Within r2SCANh, the yttrium bismuth tantalum oxide Y4BiTa11O36 (space group P-1) is found to have a volume of the conventional unit cell (Z = 1) of 644.8 Å³ and a volume per atom of 12.40 Å³.
HfTiSi (space group Pnma) was studied in MACE-MPA-0 (machine-learned potential), where its cell volume V (Z = 4) equals 203.7 Å³.
SrSi2-type BaSi2 was studied in SG4, where its unit cell volume (Z = 4) equals 292.7 Å³.
IrRuRh3NiAl6 (space group Fmmm) was studied in r²SCAN, where its conventional cell volume (Z = 8) equals 1250 Å³.
Within MACE-MPA-0 (machine-learned potential), Sr2Ca2MgZn3 intermetallic (space group Fmmm) is found to have a cell volume of 1869 Å³ and a number of formula units Z of 8.
MgPdAu4 intermetallic (space group C2/m) was studied in r²SCAN, where its volume of the unit cell (Z = 2) equals 202.6 Å³.
the lithium niobium vanadium sulfide Li2NbVS4 (space group P-6m2) was studied in SevenNet-l3i5 (machine-learned potential), where its cell volume V (8 atoms) equals 122.5 Å³ and its volume per atom equals 15.32 Å³.
Within r2SCAN+D3(BJ), Al3Se2S (space group P3m1) is found to have a unit cell volume (12 atoms) of 284.9 Å³ and a volume per atom of 23.74 Å³.
Mg3PAs (space group Pmm2) was studied in PET-OMat-S (machine-learned potential), where its unit cell volume equals 116.4 Å³, its number of formula units Z equals 1 and its volume per atom equals 23.28 Å³.
Within r²SCAN, Li2MnSiS4 (space group I-4) is found to have a cell volume of 320.5 Å³, a number of atoms in the cell of 16 and a volume per atom of 20.03 Å³.
Within HSE06+D3, RhTeI (space group R3m) is found to have a unit cell volume (hexagonal axes, 9 atoms) of 232.3 Å³ and a volume per atom of 25.81 Å³.
ZrNb3Zn intermetallic (space group P4mm) was studied in r²SCAN, where its unit cell volume equals 182.1 Å³ and its number of formula units Z equals 2.
Within PET-OMat-S (machine-learned potential), CoNi4Ag3 intermetallic (space group Cmmm) is found to have a cell volume V of 213.4 Å³, a number of atoms in the cell of 16 and a volume per atom of 13.34 Å³.
Ni2Pd7 intermetallic (space group Fmmm) was studied in MACE-MPA-0 (machine-learned potential), where its unit cell volume (36 atoms) equals 522.4 Å³.
VH4O2Br2 (space group C2/m) was studied in GGA-PBEsol (remark: not the ground state), where its volume of the conventional unit cell (18 atoms) equals 271.3 Å³.
Within r²SCAN, Sc2RuPtGa4 intermetallic (space group Amm2) is found to have a unit cell volume of 268.6 Å³ and a number of formula units Z of 2.
Within r²SCAN, CuGaSiSe4 (space group I-4) is found to have a cell volume of 325.8 Å³ and a number of atoms in the cell of 14.
Within GGA-PBEsol, the cadmium zinc telluride CdZn3Te4 (space group Pm) is found to have a unit cell volume of 235.1 Å³, a number of formula units Z of 1 and a volume per atom of 29.39 Å³.
Within GGA-PBEsol, Cd3Pt4Ag intermetallic (space group I4/mmm) is found to have a unit cell volume (16 atoms) of 262.1 Å³.
CuInSe2 (space group R-3m) was studied in GGA-PBEsol, where its unit-cell volume (hexagonal axes, Z = 3) equals 235.6 Å³ and its volume per atom equals 19.63 Å³.
Within r²SCAN, Tl2La2Ag4ThTe8 (space group C2/m) is found to have a cell volume (34 atoms) of 1120 Å³.
K2Se (space group Pnma) was studied in r²SCAN, where its unit-cell volume (12 atoms) equals 408.9 Å³.
Within r²SCAN, MnFe2Zn intermetallic (space group P4/mmm) is found to have a unit cell volume (Z = 1) of 51.68 Å³ and a volume per atom of 12.92 Å³.
Ti4Cr intermetallic (space group I4/m) was studied in SevenNet-l3i5 (machine-learned potential), where its cell volume equals 159.2 Å³ and its number of atoms in the cell equals 10.